| compound | symmetry | method | palladium 4d occupation number per atom | band center ε_4d − E_F of occupied Pd states [eV] | germanium 4s occupation number per atom | band center ε_4s − E_F of occupied Ge states [eV] | germanium 4p occupation number per atom | band center ε_4p − E_F of occupied Ge states [eV] |
|---|---|---|---|---|---|---|---|---|
| tetragonal LaNiPdGe2 | I-4m2 | r²SCAN | 9.2 | -3.65 | 1.4 | -8.96 | 2.9 | -3.13 |